orthorhombic Ca2Cu5Al5 in #47
functional: DFT (r2SCAN)
C44: 57.3 GPa
C55: 71.4 GPa
C66: 66.6 GPa